With DFT-r2SCAN, we obtain for orthorhombic AsBaGe3Sr3 (Pmm2) (remark: doubtful: the k-mesh, or the interpolation on it, may be too coarse) a conventional cell volume (Z = 1) of 242.1 Å³. With r2SCAN+rVV10, we obtain for tetragonal As3CsMn2Zn2 (P4mm) a unit cell volume (Z = 1) of 183.4 Å³ and a volume per atom of 22.93 Å³. With DFT-r2SCAN, we obtain for rhombohedral GeMg3Rh3 (R-3m) a volume of the conventional unit cell (hexagonal axes, Z = 3) of 335.2 Å³ and a volume per atom of 15.96 Å³. With PBE+U, we obtain for rhombohedral Co3Li2O8V (R-3m) a unit-cell volume (hexagonal axes) of 397.7 Å³ and a number of formula units Z of 3. With DFT (LDA), we obtain for rhombohedral AuCs3SSe (R3c) a volume of the conventional unit cell (hexagonal axes) of 1385 Å³ and a number of formula units Z of 6. Calculations on tetragonal Co4CrGa3 (P4/mmm) with DFT-PBEsol yield a conventional cell volume (8 atoms) of 91.10 Å³. With SevenNet-l3i5 (machine-learned potential), we obtain for tetragonal Ag3Lu2Y (P4/mmm) a unit cell volume of 139.4 Å³ and a number of formula units Z of 1. With EAM (force field), we obtain for rhombohedral AgAl9Cu2Ti3 (R3) a volume of the conventional unit cell (hexagonal axes) of 820.1 Å³ and a number of atoms in the cell of 45. With DFT-r2SCAN, we obtain for Ru2Pt (P-62m) a volume of the unit cell of 84.47 Å³ and a number of atoms in the cell of 6. Calculations on hexagonal TaW2 (P63/mmc) with BEEF-vdW yield a conventional cell volume (Z = 4) of 211.3 Å³ and a volume per atom of 17.61 Å³. Calculations on triclinic Mg2O12Zr5 (P-1) with DFT-r2SCAN yield a unit cell volume of 444.6 Å³ and a number of atoms in the cell of 38. With MEAM (force field), we obtain for MnNi3Co (I4mm) a unit cell volume of 113.3 Å³ and a number of atoms in the cell of 10. Calculations on RbAc2CoO5 (P4/mbm) with r2SCAN+U yield a unit cell volume (18 atoms) of 297.9 Å³ and a volume per atom of 16.55 Å³. With DFT-PBE, we obtain for inverse perovskite Ba3OPb (remark: doubtful) a unit cell volume of 167.5 Å³ and a number of formula units Z of 1. With DFT-HSE06, we obtain for Mg3V2O8 (R-3m) a unit cell volume (hexagonal axes, 39 atoms) of 434.0 Å³. Calculations on orthorhombic AlInZr2 (Pmmm) with DFT-r2SCAN yield a unit cell volume of 82.46 Å³ and a number of atoms in the cell of 4. Calculations on orthorhombic Ga5Ru6Ta (Cmmm) with PET-MAD-S 1.6 (machine-learned potential) yield a unit cell volume (Z = 2) of 333.4 Å³. With DFT-HSE06, we obtain for InScN2 (P-6m2) a cell volume V (4 atoms) of 55.86 Å³. With DFT-r2SCAN, we obtain for rhombohedral AlBa2Zn (R3m) a cell volume (hexagonal axes) of 493.2 Å³ and a number of atoms in the cell of 12. Calculations on tetragonal Al4RhZn (I41/amd) with SevenNet-0 (machine-learned potential) yield a unit-cell volume of 428.6 Å³ and a number of atoms in the cell of 24. Calculations on orthorhombic AlGaIn4P3Sb3 (Pmm2) with DFT-PBEsol yield a volume of the unit cell of 332.4 Å³, a number of formula units Z of 1 and a volume per atom of 27.70 Å³. With DFT-PBE, we obtain for cubic B6Lu (Pm-3m) a unit cell volume (7 atoms) of 67.80 Å³. With DFT-r2SCAN, we obtain for cubic CrGaMnNi (F-43m) a cell volume V of 204.8 Å³ and a number of atoms in the cell of 16. With DFT-r2SCAN, we obtain for MgIrPdZn (F-43m) a cell volume V (Z = 4) of 228.3 Å³. With DFT-r2SCAN, we obtain for tetragonal AlPd2Y (P4/mmm) a volume of the unit cell (4 atoms) of 70.00 Å³. Calculations on orthorhombic IrNi (Cmmm) with SevenNet-l3i5 (machine-learned potential) yield a unit-cell volume (4 atoms) of 51.51 Å³ and a volume per atom of 12.88 Å³. Calculations on MgCd3O4 (I4/mmm) with MACE-MPA-0 (machine-learned potential) yield a unit cell volume of 203.6 Å³, a number of formula units Z of 2 and a volume per atom of 12.73 Å³. With MACE-MPA-0 (machine-learned potential), we obtain for Mg2Ta2O7 (C2/m) a unit cell volume of 309.3 Å³ and a number of atoms in the cell of 22. Calculations on BaSrAsSbO6 (Cm) with DFT-r2SCAN yield a volume of the conventional unit cell of 288.0 Å³ and a number of formula units Z of 2. Calculations on kotoite-type B2Cd3O6 with DFT-r2SCAN yield a cell volume (Z = 2) of 259.4 Å³. Calculations on trigonal BrKO6Pd (P312) with SevenNet-0+D3(BJ) (machine-learned potential) yield a volume of the conventional unit cell of 136.5 Å³ and a number of formula units Z of 1. Calculations on trigonal F2INa3 (P-3m1) with B1WC yield a volume of the unit cell (Z = 1) of 111.4 Å³ and a volume per atom of 18.57 Å³.